* cubic O8 Sr6 Zr1 [Fm-3m, No. 225]: r2SCAN elongation of the equilibrium shape 1, flatness of the equilibrium shape 1, mean surface energy of the equilibrium shape 0.66 J/m², formation energy of a 5 nm particle -3.055 eV per atom
* tetragonal Ca4 S1 Sb2 [I-42d, No. 122]: r2SCAN+rVV10 and r2SCAN electron Frohlich coupling 1.78, electron polaron binding 41 meV, electron polaron mass 0.94 m_e, hole Frohlich coupling 1.46, hole polaron binding 32 meV, hole polaron mass 0.61 m_e
* LiLa3GeS7 [P63]: r2SCAN shifted to the HSE06 gap refractive index at 589 nm (across c) 2.65, refractive index at 589 nm (along c) 2.64
* rhombohedral yttrium oxyfluoride [R-3m, No. 166], yttrium self-interstitial (Y_i): DD-RSH-CAM emission width at 300 K (hole capture at charge +2) 0.68 eV
* a-B0.7Sr0.3O1.35/GaN: r2SCAN with hybrid band edges (remark: a learned potential made the glass; this method failed a lab check: barrier for electrons) electron barrier 3.014 eV
* RuAgP [P4/nmm]: r2SCAN states at the Fermi level 0.17 per eV per atom
* hexagonal Ba3 O26 Si4 Ta6 [P-62m, No. 189]: r2SCAN shear modulus 82.5 GPa, Young's modulus 199 GPa, Poisson ratio 0.20, density 6.15 g/cm³, hydrostatic bulk modulus 110 GPa, universal anisotropy index 0.34
* Cs2TiSeS2 [Cmcm]: r2SCAN+rVV10 volume 31.5 Å³ per atom
* trigonal Cl6 Li1 Na1 Os1 [P-31c, No. 163]: r2SCAN distance to the next valence band of its spin 0.00 eV
* monoclinic I1 O8 P2 Rb1 [C2/m, No. 12]: r2SCAN field gradient Vzz (Rb) -4.18 ×10²¹ V/m², field gradient's asymmetry (Rb) 0.22, quadrupole coupling size (Rb) 13.5 MHz, highest NQR line (Rb) 6.80 MHz, field gradient Vzz (P) -5.47 ×10²¹ V/m², field gradient's asymmetry (P) 0.11
* orthorhombic Cu1 Lu1 Se3 Sr1 [Cmcm, No. 63]: r2SCAN elastic constant (C44) 2.7 GPa, elastic constant (C55) 32.0 GPa, elastic constant (C66) 42.1 GPa
* CdTe (cadmium telluride), chlorine atom occupying a tellurium lattice site (ClTe), in the growth that favours it most: r2SCAN+rVV10 with HSE06 band edges (remark: further charges may be stable) formation energy with Fermi level in mid gap 0.51 eV
* Au4Si [C2221]: r2SCAN states at the Fermi level 0.099 per eV per atom
* Rh2Cu3 [R-3m], +0.5% biaxial strain in the (0001) plane: PET-MAD-S 1.6 (machine-learned potential) lowest optical phonon at the zone centre (negative if imaginary) 72.12 cm⁻¹
* BaLa2Cr2TiO9 [Cmmm]: r2SCAN with spin–orbit coupling orbital moments (spins along b, Cr) -0.023 μB, orbital moments (spins along c, Cr) -0.023 μB
* triclinic As4 Cu6 S12 Zn3 [P1, No. 1]: HSE06 theoretical least direct gap 1.73 eV, theoretical band gap with spin-orbit coupling 1.72 eV